{"formula": "La2Ag2Al3", "sg": "Cmcm, No. 63", "xc": "DFT-r2SCAN", "total magnetic moment [μB/formula unit]": 0.4}
{"formula": "Co4Mn5S8Cl2", "sg": "P-4m2, No. 115", "xc": "r²SCAN+rVV10", "net moment [μB/formula unit]": 0.00}